Calculated properties

| crystal | space group | system | observed | functional | result |
|---|---|---|---|---|---|
| layered antiperovskite Li7O2Br3 | I4/mmm | - | - | r2SCAN, harmonic | ratio of the lowest phonon gap's upper edge to its lower (1 if there is no gap) by r2SCAN 1.08; zero-point energy by r2SCAN 51.1 meV per atom; vibrational entropy at 298 K by r2SCAN 298 J/(mol K) |
| Sc2GeF8 | Imm2 | - | - | r2SCAN+rVV10, harmonic | ratio of the lowest phonon gap's upper edge to its lower (1 if there is no gap) by r2SCAN 1; zero-point energy by r2SCAN 49.7 meV per atom; vibrational entropy at 298 K by r2SCAN 292 J/(mol K) |
| TiZnAl2 intermetallic | P4/mmm, no. 123 | - | - | r2SCAN, harmonic | ratio of the lowest phonon gap's upper edge to its lower (1 if there is no gap) by r2SCAN 1; zero-point energy by r2SCAN 44.4 meV per atom; vibrational entropy at 298 K by r2SCAN 97.6 J/(mol K) |
| barium samarium tantalum oxide Ba2SmTaO6 | R-3, no. 148 | - | - | r2SCAN, harmonic | ratio of the lowest phonon gap's upper edge to its lower (1 if there is no gap) by r2SCAN 1.18; zero-point energy by r2SCAN 50.2 meV per atom; vibrational entropy at 298 K by r2SCAN 276 J/(mol K) |
| strontium copper oxide Sr2CuO4 | I4/mmm, no. 139 | - | - | r2SCAN+rVV10, harmonic | ratio of the lowest phonon gap's upper edge to its lower (1 if there is no gap) by r2SCAN 1.07; zero-point energy by r2SCAN 53.7 meV per atom; vibrational entropy at 298 K by r2SCAN 154.7 J/(mol K) |
| TlBiTe2 | R-3m | element: Tl | - | r2SCAN+rVV10, harmonic | ratio of the lowest phonon gap's upper edge to its lower (1 if there is no gap) by r2SCAN 1; zero-point energy by r2SCAN 13.1 meV per atom; vibrational entropy at 298 K by r2SCAN 217.6 J/(mol K); mean frequency of Tl's vibrations by r2SCAN 43 cm⁻¹; mean force constant of Tl by r2SCAN 25 N/m; root-mean-square displacement of Tl along one axis at 0 K by r2SCAN 0.0454 Å |
| chalcopyrite MgSiN2 | I-42d | - | - | r2SCAN, harmonic | ratio of the lowest phonon gap's upper edge to its lower (1 if there is no gap) by r2SCAN 1.02; zero-point energy by r2SCAN 98.6 meV per atom; vibrational entropy at 298 K by r2SCAN 43.2 J/(mol K) |
| lanthanum ruthenium germanide LaRu2Ge2 | I4/mmm, no. 139 | element: Ge | - | r2SCAN, harmonic | ratio of the lowest phonon gap's upper edge to its lower (1 if there is no gap) by r2SCAN 1.07; zero-point energy by r2SCAN 31.7 meV per atom; vibrational entropy at 298 K by r2SCAN 166.0 J/(mol K); mean frequency of Ge's vibrations by r2SCAN 201 cm⁻¹; mean force constant of Ge by r2SCAN 192 N/m; root-mean-square displacement of Ge along one axis at 0 K by r2SCAN 0.0374 Å |
| half-Heusler TaIrGe | - | element: Ge | - | r2SCAN, harmonic | ratio of the lowest phonon gap's upper edge to its lower (1 if there is no gap) by r2SCAN 1.05; zero-point energy by r2SCAN 31.4 meV per atom; vibrational entropy at 298 K by r2SCAN 96.6 J/(mol K); harmonic heat capacity at 298 K by r2SCAN 70.5 J/(mol K); mean frequency of Ge's vibrations by r2SCAN 194 cm⁻¹; root-mean-square displacement of Ge along one axis at 298 K by r2SCAN 0.063 Å |
| TiCuSn intermetallic | P63mc, no. 186 | element: Sn | - | r2SCAN, harmonic | ratio of the lowest phonon gap's upper edge to its lower (1 if there is no gap) by r2SCAN 1; zero-point energy by r2SCAN 29.8 meV per atom; vibrational entropy at 298 K by r2SCAN 102.9 J/(mol K); mean frequency of Sn's vibrations by r2SCAN 140 cm⁻¹; mean force constant of Sn by r2SCAN 164 N/m; root-mean-square displacement of Sn along one axis at 0 K by r2SCAN 0.0358 Å |
| TlLu(CO3)2 | C2/c, no. 15 | - | - | r2SCAN, harmonic | ratio of the lowest phonon gap's upper edge to its lower (1 if there is no gap) by r2SCAN 1.78; zero-point energy by r2SCAN 95.5 meV per atom; vibrational entropy at 298 K by r2SCAN 231 J/(mol K) |
| thallium lanthanum selenide TlLaSe2 | P63/mmc, no. 194 | element: Tl | - | r2SCAN, harmonic | ratio of the lowest phonon gap's upper edge to its lower (1 if there is no gap) by r2SCAN 1; zero-point energy by r2SCAN 17.3 meV per atom; vibrational entropy at 298 K by r2SCAN 195.2 J/(mol K); mean frequency of Tl's vibrations by r2SCAN 39 cm⁻¹; mean force constant of Tl by r2SCAN 21 N/m; root-mean-square displacement of Tl along one axis at 0 K by r2SCAN 0.0476 Å |
| protactinium iridium antimonide Pa3Ir3Sb4 | I-43d, no. 220 | element: Sb | - | r2SCAN+rVV10, harmonic | ratio of the lowest phonon gap's upper edge to its lower (1 if there is no gap) by r2SCAN 1; zero-point energy by r2SCAN 22.5 meV per atom; vibrational entropy at 298 K by r2SCAN 405 J/(mol K); mean frequency of Sb's vibrations by r2SCAN 145 cm⁻¹; mean force constant of Sb by r2SCAN 163 N/m; root-mean-square displacement of Sb along one axis at 0 K by r2SCAN 0.0331 Å |
| lutetium copper silicide LuCuSi | P-6m2, no. 187 | at: A | - | r2SCAN, harmonic | ratio of the lowest phonon gap's upper edge to its lower (1 if there is no gap) by r2SCAN 1.55; zero-point energy by r2SCAN 33.2 meV per atom; vibrational entropy at 298 K by r2SCAN 101.1 J/(mol K); harmonic heat capacity at 298 K by r2SCAN 69.3 J/(mol K); lowest phonon at A (negative if imaginary) by r2SCAN 54 cm⁻¹ |
| RbOH·2H2O | I4mm, no. 107 | - | - | r2SCAN+rVV10, harmonic | ratio of the lowest phonon gap's upper edge to its lower (1 if there is no gap) by r2SCAN 1.04; zero-point energy by r2SCAN 195.5 meV per atom; vibrational entropy at 298 K by r2SCAN 152.1 J/(mol K) |
| gold thorium nitride AuThN | P4/nmm, no. 129 | - | - | r2SCAN, harmonic | ratio of the lowest phonon gap's upper edge to its lower (1 if there is no gap) by r2SCAN 1.62; zero-point energy by r2SCAN 39.6 meV per atom; vibrational entropy at 298 K by r2SCAN 105.9 J/(mol K) |
| tantalum hydride TaH | Cccm, no. 66 | element: H | - | r2SCAN, harmonic | ratio of the lowest phonon gap's upper edge to its lower (1 if there is no gap) by r2SCAN 5.43; zero-point energy by r2SCAN 136.0 meV per atom; vibrational entropy at 298 K by r2SCAN 38.0 J/(mol K); harmonic heat capacity at 298 K by r2SCAN 25.8 J/(mol K); mean frequency of H's vibrations by r2SCAN 1326 cm⁻¹; root-mean-square displacement of H along one axis at 298 K by r2SCAN 0.124 Å |
| Li2TiO3 | Imm2 | - | Li2TiO3 (C2/c): standard entropy 92.05 J/(mol K) (298 K) | r2SCAN, harmonic | ratio of the lowest phonon gap's upper edge to its lower (1 if there is no gap) by r2SCAN 1; zero-point energy by r2SCAN 74.2 meV per atom; vibrational entropy at 298 K by r2SCAN 87.6 J/(mol K) |
| half-Heusler LuPtSb | - | - | - | r2SCAN, harmonic | ratio of the lowest phonon gap's upper edge to its lower (1 if there is no gap) by r2SCAN 1; top of the phonon spectrum by r2SCAN 175 cm⁻¹; lowest optical phonon at Γ (negative if imaginary) by r2SCAN 135 cm⁻¹; harmonic heat capacity at 298 K by r2SCAN 72.6 J/(mol K); mean frequency of Sb's vibrations by r2SCAN 138 cm⁻¹; root-mean-square displacement of Sb along one axis at 298 K by r2SCAN 0.067 Å |
| barium strontium iodide Ba2SrI6 | I4/mmm, no. 139 | - | - | r2SCAN+rVV10, harmonic | ratio of the lowest phonon gap's upper edge to its lower (1 if there is no gap) by r2SCAN 1; zero-point energy by r2SCAN 12.9 meV per atom; vibrational entropy at 298 K by r2SCAN 487.8 J/(mol K) |
| Mg5N2TeCl2 | I4/mmm, no. 139 | - | - | r2SCAN+rVV10, harmonic | ratio of the lowest phonon gap's upper edge to its lower (1 if there is no gap) by r2SCAN 1; zero-point energy by r2SCAN 50.2 meV per atom; vibrational entropy at 298 K by r2SCAN 247 J/(mol K) |
| Fr2Ac3SbPo4 | R-3m, no. 166 | - | - | r2SCAN+rVV10, harmonic | ratio of the lowest phonon gap's upper edge to its lower (1 if there is no gap) by r2SCAN 1; zero-point energy by r2SCAN 12.3 meV per atom; vibrational entropy at 298 K by r2SCAN 559 J/(mol K) |
| rock-salt NbC | Fm-3m | at: L | standard entropy 35.4 J/(mol K) (298 K) | r2SCAN, harmonic | ratio of the lowest phonon gap's upper edge to its lower (1 if there is no gap) by r2SCAN 2.17; zero-point energy by r2SCAN 69.8 meV per atom; vibrational entropy at 298 K by r2SCAN 36.4 J/(mol K); lowest phonon at L (negative if imaginary) by r2SCAN 87 cm⁻¹ |
| Mg(OH)Cl | P63mc | - | Mg(OH)Cl (phase not stated): heat capacity 74.1 J/(mol K) (298 K); Mg(OH)Cl (phase not stated): standard entropy 19.8 cal/(mol K) (298 K) | r2SCAN+rVV10, harmonic | ratio of the lowest phonon gap's upper edge to its lower (1 if there is no gap) by r2SCAN 1.11; zero-point energy by r2SCAN 118.6 meV per atom; vibrational entropy at 298 K by r2SCAN 71.6 J/(mol K); harmonic heat capacity at 298 K by r2SCAN 70.0 J/(mol K) |